First-principles data

compound  functional  remark  result
arsenene/BiTeBr bilayer  HSE06 with r²SCAN's spin-orbit shift  -  calculated Eg(BiTeBr) 1.41 eV; calculated Eg(arsenene) 2.12 eV
BiBrTe/In2Se3-tet bilayer  HSE06 with r²SCAN's spin-orbit shift  -  calculated Eg(In2Se3-tet) 1.50 eV
In2Se3-tet/SnSb2Te4 bilayer  HSE06 with r²SCAN's spin-orbit shift  -  calculated Eg(SnSb2Te4) 0.585 eV; calculated Eg(In2Se3-tet) 1.504 eV
PtTeS/HfSeS bilayer  HSE06 with r²SCAN's spin-orbit shift  -  calculated Eg(HfSeS) 1.41 eV; calculated Eg(PtTeS) 1.23 eV
CH/BiOBr bilayer  HSE06 with r²SCAN's spin-orbit shift  unreliable, as it has next to no gap  calculated Eg(BiOBr) 3.08 eV; calculated Eg(CH) 4.32 eV
MoS2/ZrSe2 bilayer  HSE06 with r²SCAN's spin-orbit shift  -  calculated Eg(ZrSe2) 1.075 eV; calculated Eg(MoS2) 2.074 eV